| formula | space group | case | theory | remark | result |
|---|---|---|---|---|---|
| RhPdCuSb | F-43m | - | DFT (r2SCAN) | - | ε1 at 633 nm -2.9; imaginary part of the dielectric function at 633 nm 12 |
| AgMnSeF2 | P4/mmm | - | DFT (r2SCAN) | - | bulk modulus B 73 GPa |
| RbZnBe3F9 | P-6c2 | holes | r²SCAN+SOC | The holes are so heavy that they may hop rather than move in bands, which the calculation assumes | peak relaxation-time-normalized power factor at 300 K 7.3 ×10¹⁰ W/(m K² s); peak relaxation-time-normalized power factor at 600 K 5.4 ×10¹⁰ W/(m K² s) |
| NiRhIr | Imm2 | - | DFT (r2SCAN) | - | N(EF) 1.27 per eV per atom |
| BaCuSnAs2 | C2/m | - | r²SCAN+rVV10 | - | orbital-resolved DOS at EF for Ba 5d (eV⁻¹ per Ba atom) 0.19; orbital-resolved DOS at EF for Cu 3d (eV⁻¹ per Cu atom) 0.28; orbital-resolved DOS at EF for Sn 5s (eV⁻¹ per Sn atom) 0.091; orbital-resolved DOS at EF for Sn 5p (eV⁻¹ per Sn atom) 0.13; orbital-resolved DOS at EF for As 4s (eV⁻¹ per As atom) 0.014; orbital-resolved DOS at EF for As 4p (eV⁻¹ per As atom) 0.66 |
| Gd3YO6 | R-3 | - | DFT (r2SCAN) | - | net magnetization 0.0 μ_B/atom |
| amorphous Si62Y38 oxynitride with 37% N | - | - | DFT (r2SCAN) | a learned potential made the glass | static dielectric constant ε0 12.132 |
| K3Er3SnS8 | R-3m | - | r²SCAN+rVV10 | - | mean Bader effective charge QB of K 0.82 e; mean Bader effective charge QB of Er 1.98 e; mean Bader effective charge QB of Sn 1.70 e; mean Bader effective charge QB of S -1.26 e |